When Hf3Sn2Se7Te3 (P3m1) is calculated with SCAN+rVV10, the V/N is 27.4 A^3/atom.
When BiMg2ScO6 (R3, No. 146) is calculated with HSE, the calculated smallest direct gap is 3.64 eV, the calculated SOC-corrected band gap is 3.58 eV and the calculated minimum vertical band gap in the presence of SOC is 3.65 eV.
When orthorhombic-I hafnium dioxide (Pbca, No. 61) is calculated with r²SCAN, the heat capacity per unit mass at 300 K is 0.272 J/(g K).
We ran r²SCAN+U on Rb4MnF6 (R-3c, No. 167) and found that its spacing between the uppermost valence band and the next one of like spin is 0.00 eV and its energy spacing ΔE between the α- and β-spin valence-band tops is 2.79 eV.